DFT results

Calculations on trigonal ScCaAgF6 [P3, #143] with hybrid DFT (HSE06) yield a lowest optical phonon at the zone centre (negative if imaginary) of 12.57 cm⁻¹.
With SevenNet-l3i5 (machine-learned potential), we obtain for kesterite ZnCu2GeTe4 (under uniaxial strain of +1% in the [100] direction) a lowest optical phonon at the zone centre (negative if imaginary) of 50.92 cm⁻¹.
With DFT (PBEsol), we obtain for trigonal Al2Zn2MgLa [P-3m1, #164] a lowest optical phonon at the zone centre (negative if imaginary) of 69.17 cm⁻¹, a resistivity from phonons at 300 K (in the basal plane) of 37.59 μΩ cm, a resistivity from phonons at 300 K (along c) of 29.70 μΩ cm, an electron-phonon coupling constant λ of 0.683 and an electrons' mean free path at 300 K of 5.823 nm.
Calculations on triclinic SiAsS [P-1, #2] with rVV10 yield a lowest optical phonon at the zone centre (negative if imaginary) of 104.3 cm⁻¹.